Simulation summary

HgCsSbTe3 in Pbca, No. 61 / r²SCAN / volume of the conventional unit cell: 1897 Å³ / number of atoms in the cell: 48 / volume per atom: 39.53 Å³
CaSi2 (calcium silicide) in I4/mmm, No. 139 / r²SCAN / volume of the conventional unit cell (Z = 2): 144.0 Å³ / volume per atom: 24.00 Å³
intermetallic PtGaAl in F-43m, No. 216 / r²SCAN / volume of the conventional unit cell: 206.6 Å³ / number of formula units Z: 4
intermetallic EuPb3 in P4/mmm, No. 123 / GGA-PBEsol / volume of the conventional unit cell: 114.3 Å³ / number of formula units Z: 1 / volume per atom: 28.57 Å³